When AlIrY in Pnma, No. 62 is calculated with DFT-r2SCAN, the total magnetic moment per formula unit is 0.00 μB.
We ran DFT-PBEsol on Ti3Co2Cu in P-3m1 (remark: another spin order may be lower) and found that its total spin moment is 0.81 μB/formula unit.
We ran DFT-PBEsol on Co<sub>3</sub>Ru<sub>4</sub> in I4/mmm, No. 139 (remark: another spin order may be lower) and found that its total magnetic moment per formula unit is 2.28 μB.
We ran r²SCAN+U on PtNi<sub>2</sub>CuO<sub>5</sub> in Imma, No. 74 (remark: the magnetic order is undecided) and found that its net moment is 0.50 μB/formula unit.
We ran DFT-r2SCAN on KCr3S3 in Fmmm and found that its total spin moment is 0.00 μB/formula unit.
When Sc6Fe16Ga7Si in Fm-3m is calculated with DFT-r2SCAN, the total spin moment is 41.20 μB per formula unit.
When Cr<sub>3</sub>WO<sub>8</sub> in Pm, No. 6 is calculated with r²SCAN+rVV10 (remark: another spin order may be lower), the total spin moment is 7.68 μB/formula unit.
We ran DFT-HSE06 on MgBaSi in Pnma, No. 62 and found that its net magnetisation is 0.00 μB per formula unit.
We ran DFT-r2SCAN on MnLi<sub>31</sub>O<sub>8</sub>SCl<sub>15</sub> in P4mm, No. 99 (remark: the magnetic order is undecided) and found that its net magnetic moment is 5.00 μB/formula unit.
We ran DFT-r2SCAN on Zr<sub>2</sub>S in P6<sub>3</sub>/mmc, No. 194 and found that its net moment is 0.00 μB/formula unit.
When WVSe<sub>2</sub>Te<sub>2</sub> in P3m1, No. 156 is calculated with r²SCAN+rVV10 (remark: another spin order may be lower), the magnetic moment is 0.98 μB/formula unit.
We ran optB86b-vdW on Co<sub>2</sub>Sc in Fd-3m, No. 227 and found that its net moment per formula unit is 0.12 μB.
We ran DFT-r2SCAN on GaTm2Te in Cmcm, #63 (remark: 4f moments left out) and found that its total spin moment is 0.00 μB per formula unit.
We ran r²SCAN+rVV10 on Ru<sub>3</sub>TaC in Pm-3m, No. 221 and found that its magnetic moment per formula unit is 0.00 μB.
When (H<sub>3</sub>O)Li<sub>2</sub>(HSO<sub>4</sub>)(SO<sub>4</sub>)·H<sub>2</sub>O in P1, No. 1 is calculated with DFT-r2SCAN, the net magnetisation is 0.00 μB per formula unit.
We ran r²SCAN+U on V<sub>2</sub>CuLiO<sub>6</sub> in R3, No. 146 and found that its total magnetic moment per formula unit is 0.00 μB.
When Li8Ca3MgF16 in Pmm2 is calculated with DFT-r2SCAN, the magnetic moment is 0.00 μB/formula unit.
When MnS<sub>2</sub> (manganese disulfide) in P4<sub>2</sub>/nmc, No. 137 is calculated with r²SCAN+rVV10, the magnetic moment is 3.0 μB/formula unit.
When PtZrGe in P-62m, No. 189 is calculated with DFT-r2SCAN, the total magnetization per formula unit is 0.00 μ_B.
We ran DFT-r2SCAN on MgSrGe<sub>2</sub>O<sub>6</sub> in C2/c, No. 15 and found that its total magnetic moment is 0.00 μB/formula unit.
We ran r²SCAN+rVV10 on Rb2Au2NpTe4 in C2/m and found that its total magnetic moment is 0.00 μB per formula unit.
When pyrophanite (manganese titanate) is calculated with RPBE, the net moment per formula unit is 0.00 μB.
We ran DFT-r2SCAN on IrCuPbO<sub>5</sub> in C2/c, No. 15 and found that its total magnetic moment is 0.00 μB per formula unit.
We ran DFT-r2SCAN on V<sub>5</sub>B<sub>6</sub> in Cmmm, No. 65 and found that its total magnetic moment is 0.00 μB per formula unit.